[HSE06 hybrid DFT] scandium chloride in R-3: computed direct band gap = 5.40 eV
[HSE06 hybrid DFT] Cu2MnGeTe4 in I-4: computed direct band gap = 0.86 eV
[HSE06 hybrid DFT] KMn4As3 in R-3m: computed direct band gap = 1.08 eV
[HSE06 hybrid DFT] ordered BaZr0.5Ti0.5O3 in P4mm: computed direct band gap = 3.98 eV
[HSE06 hybrid DFT] half-Heusler TaFeSb in F-43m: computed direct band gap = 2.44 eV
[HSE06 hybrid DFT] LiNbO3-type zinc metastannate: computed direct band gap = 3.15 eV, computed band gap in the presence of spin-orbit coupling = 3.14 eV; vs expt.: band gap = 3.4 eV
[HSE06 hybrid DFT] K3AlZrBr10 in P1: computed direct band gap = 3.46 eV
[HSE06 hybrid DFT] Li4CdP2 in Pmm2: computed direct band gap = 2.01 eV